Simulation summary

crystal; symmetry; system; theory; result
ZnCdMg2Se4; P-4m2; +2% biaxial (110) strain at constant perpendicular cell length; DFT-r2SCAN; "lowest zone-centre optic mode frequency (negative when imaginary) 45.29 cm⁻¹; ε∞ (isotropic average) 5.232; n_avg (long-wavelength limit, mean over directions) 2.287"
In2Ga2P3Bi; Cmm2; -; PET-OMAD-S (machine-learned potential); atomic volume 25.2 Å^3/atom
Mn5Ge3; I4/mcm; -; DFT-r2SCAN; atomic volume 14.7 Å^3/atom
Co4NiCu; F-43m; -; DFT-PBEsol; atomic volume 11.2 Å^3/atom